DFT results

HSE06 run on hexagonal GaN, B_Ga-Al_Ga (remark: shallow levels aren't counted) finished: maximum stable defect charge q = 1 e, lowest stable net charge = 0 e
HSE06 run on zinc blende InP, V_In-Mg_In (remark: Mg_In–v_In(0) can rearrange into a lower defect; the host may rearrange around Mg_In–v_In(0); Mg_In–v_In can rearrange into a lower defect; shallow levels aren't counted) finished: maximum stable defect charge q = 0 e
HSE06 run on zinc blende ZnSe, Cl_Se-Cl_Se (remark: shallow levels aren't counted) finished: maximum stable defect charge q = 2 e
HSE06 run on alpha-quartz SiO2 (P3221), As on Si's site next to N on O's site (remark: shallow levels aren't counted) finished: maximum stable defect charge q = 1 e
HSE06 run on beta-Ga2O3 (C2/m), Cl on O's site next to interstitial H (remark: shallow levels aren't counted) finished: maximum stable defect charge q = 2 e, lowest stable net charge = 0 e
HSE06 run on HfO2 (Pca2_1), Zr_Hf-F_O (remark: shallow levels aren't counted) finished: maximum stable defect charge q = 1 e
HSE06 run on beta-Si3N4 (P63/m), Hf on Si's site next to Si on N's site (remark: Hf_Si–Si_N(+4) may not be converged; shallow levels aren't counted) finished: maximum stable defect charge q = 4 e
HSE06 run on wurtzite BeO (P6_3mc), H_i-B_Be (remark: shallow levels aren't counted) finished: maximum stable defect charge q = 2 e
HSE06 run on hafnon (HfSiO4), P_Si defect (remark: shallow levels aren't counted) finished: maximum stable defect charge q = 1 e
HSE06 run on InGaZnO4 (P2/m), F_i-F_i, chemically ordered alloy (remark: shallow levels aren't counted) finished: maximum stable defect charge q = 0 e, lowest stable net charge = -2 e
HSE06 run on theta-Al2O3, Mg_Al-Hf_Al (remark: shallow levels aren't counted) finished: maximum stable defect charge q = 1 e, lowest stable net charge = -2 e
HSE06 run on zincite (ZnO), V_Zn-V_Zn (remark: the host may rearrange around v_Zn–v_Zn(0); shallow levels aren't counted) finished: maximum stable defect charge q = 0 e